DFT (r2SCAN) predicts that MnRhIr2Si2 (Pm) has a magnetic moment of 0.00 μB per formula unit.